Simulation summary

Compound & Space group & Method & Remark & Result \\
\hline
K4BaSi3O9 & Ama2 & r2SCAN & signs depend on the cell's orientation & piezoelectric stress coefficient (e15) 0.10 C/m²; piezoelectric stress coefficient (e24) 0.17 C/m²; piezoelectric stress coefficient (e31) -0.01 C/m²; piezoelectric stress coefficient (e32) 0.21 C/m²; piezoelectric stress coefficient (e33) -0.27 C/m² \\
thiogallate-type cadmium aluminum selenide & - & r2SCAN+rVV10 and r2SCAN & signs depend on the cell's orientation & piezoelectric stress coefficient (e14) -0.21 C/m²; piezoelectric stress coefficient (e15) -0.06 C/m²; piezoelectric stress coefficient (e31) -0.04 C/m²; piezoelectric stress coefficient (e36) -0.20 C/m² \\
Ag₃SbSe₂S₂ & C2, No. 5 & r2SCAN+rVV10 and r2SCAN & signs depend on the cell's orientation & piezoelectric stress coefficient (e34) 0.03 C/m²; piezoelectric stress coefficient (e36) -0.16 C/m² \\
I-Cu2WS4 & I-42m & r2SCAN+rVV10 and r2SCAN & signs depend on the cell's orientation & piezoelectric stress coefficient (e14) -0.04 C/m²; piezoelectric stress coefficient (e36) 0.03 C/m² \\
KNiCl₃ (potassium nickel trichloride) & P6₃cm, No. 185 & r2SCAN+U and HSE06 & signs depend on the cell's orientation & piezoelectric stress coefficient (e15) -0.04 C/m²; piezoelectric stress coefficient (e31) -0.02 C/m²; piezoelectric stress coefficient (e33) -0.26 C/m² \\
RhSF & P3m1, No. 156 & r2SCAN+rVV10 and r2SCAN & signs depend on the cell's orientation & piezoelectric stress coefficient (e15) 0.11 C/m²; piezoelectric stress coefficient (e22) 0.09 C/m²; piezoelectric stress coefficient (e31) -0.58 C/m²; piezoelectric stress coefficient (e33) -0.28 C/m² \\
K₃SbO₃ & P2₁3, No. 198 & r2SCAN & signs depend on the cell's orientation & piezoelectric stress coefficient (e14) 0.07 C/m² \\
smirnite (Bi₂O₂(TeO₃)) & - & r2SCAN+rVV10 and r2SCAN & signs depend on the cell's orientation & piezoelectric stress coefficient (e15) 0.66 C/m²; piezoelectric stress coefficient (e24) -0.03 C/m²; piezoelectric stress coefficient (e31) -0.02 C/m²; piezoelectric stress coefficient (e32) -0.19 C/m²; piezoelectric stress coefficient (e33) 0.38 C/m² \\
CaIr₂P₂ & P3₂21, No. 154 & r2SCAN & signs depend on the cell's orientation & piezoelectric stress coefficient (e11) 1.13 C/m²; piezoelectric stress coefficient (e14) -0.65 C/m² \\
α-Na2S2 & P-62m & r2SCAN & signs depend on the cell's orientation & piezoelectric stress coefficient (e11) -0.06 C/m² \\
SrLaGa₃O₇ & Cmm2, No. 35 & r2SCAN & signs depend on the cell's orientation & piezoelectric stress coefficient (e15) -0.51 C/m²; piezoelectric stress coefficient (e24) 0.26 C/m²; piezoelectric stress coefficient (e31) 0.02 C/m²; piezoelectric stress coefficient (e32) 0.19 C/m²; piezoelectric stress coefficient (e33) 0.17 C/m² \\
CaLaAsTe & R3m, No. 160 & r2SCAN+rVV10 and r2SCAN & signs depend on the cell's orientation & piezoelectric stress coefficient (e15) -0.13 C/m²; piezoelectric stress coefficient (e22) 0.10 C/m²; piezoelectric stress coefficient (e31) -0.07 C/m²; piezoelectric stress coefficient (e33) 0.10 C/m² \\
huntite-type neodymium ferroborate & - & r2SCAN+U and HSE06 & signs depend on the cell's orientation & piezoelectric stress coefficient (e11) 1.03 C/m²; piezoelectric stress coefficient (e14) -0.35 C/m² \\
Li₂SrSnS₄ & I-42m, No. 121 & r2SCAN & signs depend on the cell's orientation & piezoelectric stress coefficient (e14) -0.20 C/m²; piezoelectric stress coefficient (e36) -0.62 C/m² \\
FeTiSbO₆ & P4₂nm, No. 102 & r2SCAN+U and HSE06 & signs depend on the cell's orientation & piezoelectric stress coefficient (e15) -0.27 C/m²; piezoelectric stress coefficient (e31) -0.41 C/m²; piezoelectric stress coefficient (e33) -0.06 C/m² \\
CaLaAsS & R3m, No. 160 & r2SCAN+rVV10 and r2SCAN & signs depend on the cell's orientation & piezoelectric stress coefficient (e15) -0.03 C/m²; piezoelectric stress coefficient (e22) 0.04 C/m²; piezoelectric stress coefficient (e31) 0.12 C/m²; piezoelectric stress coefficient (e33) -0.06 C/m² \\